When Ag1 Al4 Ga3 S12 Tl2 (P21) (temperature: 150) is calculated with r²SCAN, the lattice thermal conductivity along the c axis at 150 K (BTE, r2SCAN) is 0.45 W m⁻¹ K⁻¹.